Simulation summary

## Ni<sub>3</sub>ZnAl<sub>2</sub> (P4/mmm)
PBEsol results
volume of the conventional unit cell (6 atoms): 70.08 Å³

## Cs<sub>2</sub>LiHfSb<sub>2</sub> (Ibam)
r²SCAN+rVV10 results
volume of the conventional unit cell (Z = 4): 858.7 Å³
volume per atom: 35.78 Å³

## Sr<sub>4</sub>GeSi<sub>3</sub> (Pmm2)
r²SCAN results
volume of the conventional unit cell: 223.5 Å³
number of formula units Z: 1

## ZnAl (P4/nmm)
r²SCAN results
volume of the conventional unit cell: 60.60 Å³
number of formula units Z: 2

## Pa2CrSi2 (Amm2)
r²SCAN results
volume of the conventional unit cell: 778.0 Å³
number of formula units Z: 8

## PbSnTe<sub>2</sub> (R3m)
PET-MAD-S 1.6 (machine-learned potential) results
volume of the conventional unit cell (hexagonal axes, 12 atoms): 427.7 Å³

## 1T-CrTe2 (P-3m1)
r²SCAN+D4 results
volume of the conventional unit cell (Z = 1): 78.21 Å³

## LuNiC<sub>2</sub> (Amm2)
MACE-MPA-0 (machine-learned potential) results
volume of the conventional unit cell (8 atoms): 93.89 Å³

## InSe (P6<sub>3</sub>/mmc)
PET-OMat-S (machine-learned potential) results
volume of the conventional unit cell (Z = 2): 106.4 Å³

## SnGeSi2O8 (Amm2)
rigid-ion Morse (force field) results
volume of the conventional unit cell: 459.1 Å³
number of atoms in the cell: 48

## Ca2Y4AlGaO2 (I4/mmm)
HSE06 results
volume of the conventional unit cell: 420.6 Å³
number of atoms in the cell: 20
volume per atom: 21.03 Å³

## Sr<sub>7</sub>Pb<sub>2</sub>Be<sub>6</sub>Ti<sub>8</sub>O<sub>31</sub> (C2)
r²SCAN results
volume of the conventional unit cell (Z = 2): 1210 Å³
volume per atom: 11.20 Å³